Calculated properties

Crystal; Space group; Method; Remark; Result
SnS; I41md; CHGNet 0.3.0 (machine-learned potential); -; "unit cell volume 198.7 Å³; number of formula units Z 4"
O7 Sr2 Ta2; P21/c; r²SCAN; -; "unit cell volume 613.8 Å³; number of atoms in the cell 44"
Al1 Ca1 Ga1 S2 Se2; P21; r2SCAN+D3(BJ)-ATM; -; "unit-cell volume 338.6 Å³; number of formula units Z 2; volume per atom 24.18 Å³"
Ag1 Ga1 Se1 Te1; Cc; MACE-MPA-0 (machine-learned potential); -; unit cell volume (Z = 4) 459.1 Å³
In1 Si1 Te3; R-3; r2SCAN+rVV10; -; "unit-cell volume (hexagonal axes, 30 atoms) 939.0 Å³; volume per atom 31.30 Å³"
Ge2 La1 Sc1 Si2; P2; PBE; -; "conventional cell volume 252.2 Å³; number of atoms in the cell 12; volume per atom 21.02 Å³"
In1 Sc1 Te2; P63/mmc; LDA; -; cell volume (8 atoms) 226.9 Å³
Co2 Ge1 Mn1; Fm-3m; PBEsol; -; "cell volume V 180.6 Å³; number of formula units Z 4"
Cs4TiTe4; P42/nmc; PBE; -; "unit cell volume 930.6 Å³; number of atoms in the cell 18; volume per atom 51.70 Å³"
Ag3 Cu7; C2/m; PBEsol; -; conventional cell volume (Z = 2) 260.3 Å³
Mn1 Ru2 Se5; Pmn21; r2SCAN+rVV10; -; unit-cell volume (Z = 10) 1481 Å³
O5 Rb5 Sb1; C2; r²SCAN; -; "unit cell volume (Z = 2) 473.0 Å³; volume per atom 21.50 Å³"
Se3 W1; Pm-3m; PET-MAD-S 1.6 (machine-learned potential); -; volume of the conventional unit cell (4 atoms) 116.9 Å³
Cs1 Lu1 S1 Se1; R3m; HSE06; -; volume of the unit cell (hexagonal axes, Z = 3) 358.2 Å³
Zr2Sn2FeCo; P4212; MS1; doubtful; unit cell volume (Z = 2) 215.7 Å³
Ge7 La3 Rh2; Cmmm; r²SCAN; -; unit cell volume (24 atoms) 505.9 Å³